DFT results

r2SCAN shifted to the HSE06 gap gives Ba4InTaO8 [Cmmm] a static refractive index n(0) of 1.97, an ion-clamped dielectric constant of 3.90, an index of refraction n for 589 nm light of 2.01, a long-wavelength refractive-index anisotropy of 0.034, a Δn(589 nm) of 0.037 and a V_d of 37. r2SCAN+rVV10 shifted to the HSE06 gap predicts that TlCeAgS3 [Cmcm] has a static refractive index n(0) of 2.87, an ion-clamped dielectric constant of 8.21, an index of refraction n for 589 nm light of 3.45, a long-wavelength refractive-index anisotropy of 0.206, a Δn(589 nm) of 0.232 and an E_onset (direct absorption, α = 1/μm) of 1.70 eV. r2SCAN shifted to the HSE06 gap gives KC4O2F2 [P2/c] a static refractive index n(0) of 1.60, an ion-clamped dielectric constant of 2.57, an index of refraction n for 589 nm light of 1.63, a long-wavelength refractive-index anisotropy of 0.144, a Δn(589 nm) of 0.165 and a V_d of 30. r2SCAN+rVV10 shifted to the HSE06 gap predicts that cotunnite-type EuCl2 has a static refractive index n(0) of 1.86, an ion-clamped dielectric constant of 3.44, an index of refraction n for 589 nm light of 1.89, a long-wavelength refractive-index anisotropy of 0.005, a Δn(589 nm) of 0.004 and a V_d of 28. r2SCAN+rVV10 shifted to the HSE06 gap predicts that Rb2TlAs [P21/m] has a static refractive index n(0) of 2.91, an ion-clamped dielectric constant of 8.48, an index of refraction n for 589 nm light of 2.79, a long-wavelength refractive-index anisotropy of 0.970, a Δn(589 nm) of 0.133 and an E_onset (direct absorption, α = 1/μm) of 0.95 eV. r2SCAN shifted to the HSE06 gap gives Ra3MgNb2O9 [P-3m1] a static refractive index n(0) of 2.12, an ion-clamped dielectric constant of 4.47, an index of refraction n for 589 nm light of 2.17, a long-wavelength refractive-index anisotropy of 0.023, a Δn(589 nm) of 0.026 and a V_d of 28. r2SCAN+rVV10 shifted to the HSE06 gap predicts that Rb2SrCd2S4 [C2/m] has a static refractive index n(0) of 2.07, an ion-clamped dielectric constant of 4.30, an index of refraction n for 589 nm light of 2.17, a long-wavelength refractive-index anisotropy of 0.054, a Δn(589 nm) of 0.059 and an E_onset (direct absorption, α = 1/μm) of 2.89 eV. r2SCAN+rVV10 shifted to the HSE06 gap predicts that AgGaI2Br2 [P1] has a static refractive index n(0) of 2.01, an ion-clamped dielectric constant of 4.04, an index of refraction n for 589 nm light of 2.08, a long-wavelength refractive-index anisotropy of 0.076, a Δn(589 nm) of 0.093 and a V_d of 19. r2SCAN shifted to the HSE06 gap predicts that NaLi2Bi3S6 [C2/m] has a static refractive index n(0) of 2.97, an ion-clamped dielectric constant of 8.84, an index of refraction n for 589 nm light of 3.36, a long-wavelength refractive-index anisotropy of 0.173, a Δn(589 nm) of 0.221 and an E_onset (direct absorption, α = 1/μm) of 2.49 eV. r2SCAN shifted to the HSE06 gap predicts that LaBi5O9 [Cm] has a static refractive index n(0) of 2.35, an ion-clamped dielectric constant of 5.53, an index of refraction n for 589 nm light of 2.48, a long-wavelength refractive-index anisotropy of 0.070, a Δn(589 nm) of 0.089 and an E_onset (direct absorption, α = 1/μm) of 2.78 eV. r2SCAN+U shifted to the HSE06 gap gives sidorenkite (Na3Mn(CO3)(PO4)) a static refractive index n(0) of 1.58, an ion-clamped dielectric constant of 2.49, an index of refraction n for 589 nm light of 1.59, a long-wavelength refractive-index anisotropy of 0.069, a Δn(589 nm) of 0.072 and a V_d of 63. As measured, it has a refractive index of 1.563 (sidorenkite, at 589 nm). r2SCAN+rVV10 shifted to the HSE06 gap predicts that K2AgSnCl8 [P-1] has a static refractive index n(0) of 1.82, an ion-clamped dielectric constant of 3.33, an index of refraction n for 589 nm light of 1.88, a long-wavelength refractive-index anisotropy of 0.187, a Δn(589 nm) of 0.296 and an E_onset (direct absorption, α = 1/μm) of 1.67 eV. r2SCAN+rVV10 shifted to the HSE06 gap predicts that CsYTiSe4 [P2_1/m] has a static refractive index n(0) of 2.41, an ion-clamped dielectric constant of 5.80, an index of refraction n for 589 nm light of 2.65, a long-wavelength refractive-index anisotropy of 0.127, a Δn(589 nm) of 0.199 and an E_onset (direct absorption, α = 1/μm) of 2.68 eV. r2SCAN+rVV10 shifted to the HSE06 gap predicts that BaLaAgSe3 [Cmcm] has a static refractive index n(0) of 2.54, an ion-clamped dielectric constant of 6.45, an index of refraction n for 589 nm light of 2.74, a long-wavelength refractive-index anisotropy of 0.059, a Δn(589 nm) of 0.071 and an E_onset (direct absorption, α = 1/μm) of 2.80 eV. r2SCAN+rVV10 shifted to the HSE06 gap gives CuS2Cl6 [P-1] a static refractive index n(0) of 2.12, an ion-clamped dielectric constant of 4.52, an index of refraction n for 589 nm light of 2.73, a long-wavelength refractive-index anisotropy of 0.438, a Δn(589 nm) of 1.135 and an E_onset (direct absorption, α = 1/μm) of 2.15 eV. r2SCAN+U+rVV10 shifted to the HSE06 gap gives Cs2KVBr6 [Fm-3m] a static refractive index n(0) of 1.78, an ion-clamped dielectric constant of 3.16, an index of refraction n for 589 nm light of 1.83, a V_d of 19, an E_onset (direct absorption, α = 1/μm) of 2.89 eV and a theoretical absorption onset relative to the band gap of 0.07 eV. r2SCAN shifted to the HSE06 gap gives AgVTeO5 [P2_1/c] a static refractive index n(0) of 2.18, an ion-clamped dielectric constant of 4.75, an index of refraction n for 589 nm light of 2.26, a long-wavelength refractive-index anisotropy of 0.133, a Δn(589 nm) of 0.150 and a V_d of 20. r2SCAN shifted to the HSE06 gap gives ZnBeS2 [Cm] a static refractive index n(0) of 2.27, an ion-clamped dielectric constant of 5.14, an index of refraction n for 589 nm light of 2.34, a long-wavelength refractive-index anisotropy of 0.029, a Δn(589 nm) of 0.032 and a V_d of 26. r2SCAN shifted to the HSE06 gap predicts that Re3Se4Br [P21/c] has a static refractive index n(0) of 2.94, an ion-clamped dielectric constant of 8.64, an index of refraction n for 589 nm light of 3.35, a long-wavelength refractive-index anisotropy of 0.175, a Δn(589 nm) of 0.311 and an E_onset (direct absorption, α = 1/μm) of 2.31 eV. r2SCAN shifted to the HSE06 gap predicts that Ac4PdO7 [C2/m] has a static refractive index n(0) of 2.12, an ion-clamped dielectric constant of 4.51, an index of refraction n for 589 nm light of 2.21, a long-wavelength refractive-index anisotropy of 0.178, a Δn(589 nm) of 0.267 and an E_onset (direct absorption, α = 1/μm) of 2.29 eV. r2SCAN+U shifted to the HSE06 gap gives CaLaFeTaO6 [Pc] a static refractive index n(0) of 2.11, an ion-clamped dielectric constant of 4.47, an index of refraction n for 589 nm light of 2.18, a long-wavelength refractive-index anisotropy of 0.033, a Δn(589 nm) of 0.044 and a V_d of 24. r2SCAN shifted to the HSE06 gap gives BaY4Si5O17 [P21/m] a static refractive index n(0) of 1.71, an ion-clamped dielectric constant of 2.92, an index of refraction n for 589 nm light of 1.73, a long-wavelength refractive-index anisotropy of 0.027, a Δn(589 nm) of 0.028 and a V_d of 64. r2SCAN+rVV10 shifted to the HSE06 gap predicts that RbOsHBr6 [P1] has a static refractive index n(0) of 2.12, an ion-clamped dielectric constant of 4.48, an index of refraction n for 589 nm light of 2.29, a long-wavelength refractive-index anisotropy of 0.276, a Δn(589 nm) of 0.566 and an E_onset (direct absorption, α = 1/μm) of 1.57 eV. r2SCAN shifted to the HSE06 gap gives CuGaCl4 [Pna2_1] a static refractive index n(0) of 1.75, an ion-clamped dielectric constant of 3.08, an index of refraction n for 589 nm light of 1.79, a long-wavelength refractive-index anisotropy of 0.021, a Δn(589 nm) of 0.026 and a V_d of 32.